formula, space group, functional, result
Pb2HgO2Br2, C2/m, r²SCAN+rVV10, mean net atomic charge of Pb from Bader analysis 1.33 e; mean net atomic charge of Hg from Bader analysis 0.90 e; mean net atomic charge of O from Bader analysis -1.13 e; mean net atomic charge of Br from Bader analysis -0.65 e
orthorhombic VCoB, Pmma, DFT (r2SCAN), mean net atomic charge of V from Bader analysis 1.23 e; mean net atomic charge of Co from Bader analysis -0.28 e; mean net atomic charge of B from Bader analysis -0.95 e
triclinic CuMnTe3, P-1, DFT (r2SCAN), mean net atomic charge of Cu from Bader analysis 0.28 e; mean net atomic charge of Mn from Bader analysis 0.86 e; mean net atomic charge of Te from Bader analysis -0.38 e
rhombohedral AuBi2As, R3m, r²SCAN+rVV10, mean net atomic charge of Au from Bader analysis -0.61 e; mean net atomic charge of Bi from Bader analysis 0.58 e; mean net atomic charge of As from Bader analysis -0.54 e